Computed values

Crystal & Space group & Case & Theory & Result \\
\hline
Ti-Pt compound Ti$_2$Pt & I4/mmm & - & EAM (force field) & second-order elastic constant C$_{44}$ 83.30 GPa; ν$_H$ 0.408; longitudinal sound speed in the polycrystalline material 4.429 km/s; shear sound speed (polycrystalline) 1.748 km/s; Debye temperature (elastic) 229.7 K \\
Hg2MgSeTe2 & P3m1 & on the lattice of Hg2CdSeTe2 & DFT-r2SCAN & second-order elastic constant C$_{44}$ 12.04 GPa; ν$_H$ 0.326; longitudinal sound speed in the polycrystalline material 2.997 km/s; shear sound speed (polycrystalline) 1.524 km/s; Debye temperature (elastic) 158.0 K \\
Fe7InN2 & P4/mmm & - & MACE-MPA-0 (machine-learned potential) & second-order elastic constant C$_{44}$ 78.76 GPa; ν$_H$ 0.300; longitudinal sound speed in the polycrystalline material 5.841 km/s; shear sound speed (polycrystalline) 3.123 km/s; Debye temperature (elastic) 464.6 K \\
La2Rh4FeAs3 & P-4m2 & - & MACE-MPA-0 (machine-learned potential) & second-order elastic constant C$_{44}$ 47.29 GPa; ν$_H$ 0.356; longitudinal sound speed in the polycrystalline material 4.614 km/s; shear sound speed (polycrystalline) 2.182 km/s; Debye temperature (elastic) 276.6 K \\
Ru-Rh-Ni-Al compound Ru$_2$RhNiAl$_4$ & P4mm & - & DFT-PBEsol & second-order elastic constant C$_{44}$ 118.4 GPa; ν$_H$ 0.269; longitudinal sound speed in the polycrystalline material 6.788 km/s; shear sound speed (polycrystalline) 3.814 km/s; Debye temperature (elastic) 539.6 K \\
barium tantalum oxide (BaTa$_2$O$_6$) & P$\bar{3}$1m & - & MACE-MPA-0 (machine-learned potential) & second-order elastic constant C$_{44}$ 31.56 GPa; ν$_H$ 0.301; longitudinal sound speed in the polycrystalline material 4.526 km/s; shear sound speed (polycrystalline) 2.415 km/s; Debye temperature (elastic) 318.0 K \\
Cr-Cu compound CrCu$_4$ & I4/m & - & MACE-MPA-0 (machine-learned potential) & second-order elastic constant C$_{44}$ 76.33 GPa; ν$_H$ 0.362; longitudinal sound speed in the polycrystalline material 4.649 km/s; shear sound speed (polycrystalline) 2.159 km/s; Debye temperature (elastic) 310.6 K \\
lithium cadmium gallium telluride (LiCd$_2$GaTe$_4$) & I$\bar{4}$2m & - & PET-OMAD-S (machine-learned potential) & second-order elastic constant C$_{44}$ 18.40 GPa; ν$_H$ 0.329; longitudinal sound speed in the polycrystalline material 3.108 km/s; shear sound speed (polycrystalline) 1.568 km/s; Debye temperature (elastic) 165.2 K \\
indium bismuth telluride (InBiTe$_2$) & R$\bar{3}$m & - & DFT-PBEsol & second-order elastic constant C$_{44}$ 40.95 GPa; ν$_H$ 0.248; longitudinal sound speed in the polycrystalline material 3.019 km/s; shear sound speed (polycrystalline) 1.748 km/s; Debye temperature (elastic) 181.6 K \\
GaB$_2$NAs$_2$ & P3m1 & - & SevenNet-0 (machine-learned potential) & second-order elastic constant C$_{44}$ 32.40 GPa; ν$_H$ 0.328; longitudinal sound speed in the polycrystalline material 5.576 km/s; shear sound speed (polycrystalline) 2.821 km/s; Debye temperature (elastic) 393.5 K \\
Li-Sc-Au-Al compound LiScAuAl & F$\bar{4}$3m & - & HSE12s & second-order elastic constant C$_{44}$ 93.00 GPa; ν$_H$ 0.224; longitudinal sound speed in the polycrystalline material 5.166 km/s; shear sound speed (polycrystalline) 3.080 km/s; Debye temperature (elastic) 399.2 K \\
strontium copper phosphide (SrCu$_4$P$_2$) & R$\bar{3}$m & - & PET-OMat-S (machine-learned potential) & second-order elastic constant C$_{44}$ 31.50 GPa; ν$_H$ 0.340; longitudinal sound speed in the polycrystalline material 4.683 km/s; shear sound speed (polycrystalline) 2.307 km/s; Debye temperature (elastic) 307.2 K \\
MnNi6Zn & P4/mmm & - & SevenNet-l3i5 (machine-learned potential) & second-order elastic constant C$_{44}$ 100.1 GPa; ν$_H$ 0.313; longitudinal sound speed in the polycrystalline material 5.450 km/s; shear sound speed (polycrystalline) 2.841 km/s; Debye temperature (elastic) 423.6 K \\
Zr-Rh-Zn compound Zr$_2$RhZn & Fm$\bar{3}$m & - & DFT-HSE06 & second-order elastic constant C$_{44}$ 8.85 GPa; ν$_H$ 0.448; longitudinal sound speed in the polycrystalline material 4.489 km/s; shear sound speed (polycrystalline) 1.383 km/s; Debye temperature (elastic) 178.6 K \\
Mo$_3$SSe$_5$ & P3m1 & - & r2SCAN+rVV10 & second-order elastic constant C$_{44}$ 11.58 GPa; ν$_H$ 0.229 \\
scandium copper indium oxide (ScCu$_3$In$_2$O$_6$) & P$\bar{3}$m1 & - & PET-MAD-S 1.6 (machine-learned potential) & second-order elastic constant C$_{44}$ 20.51 GPa; ν$_H$ 0.363; longitudinal sound speed in the polycrystalline material 5.783 km/s; shear sound speed (polycrystalline) 2.679 km/s; Debye temperature (elastic) 378.9 K \\
Cs-Sr-Mg-Bi compound Cs$_2$SrMgBi$_2$ & P$\bar{4}$m2 & - & SevenNet-l3i5 (machine-learned potential) & second-order elastic constant C$_{44}$ 1.52 GPa; ν$_H$ 0.369; longitudinal sound speed in the polycrystalline material 1.685 km/s; shear sound speed (polycrystalline) 0.767 km/s; Debye temperature (elastic) 72.39 K \\
yttrium palladium silicide (YPdSi$_2$) & R$\bar{3}$m & - & MACE-MPA-0 (machine-learned potential) & second-order elastic constant C$_{44}$ 69.27 GPa; ν$_H$ 0.310; longitudinal sound speed in the polycrystalline material 5.800 km/s; shear sound speed (polycrystalline) 3.042 km/s; Debye temperature (elastic) 386.1 K \\
TiVSiC$_3$ & P3m1 & - & MACE-MPA-0 (machine-learned potential) & second-order elastic constant C$_{44}$ 28.29 GPa; ν$_H$ 0.347 \\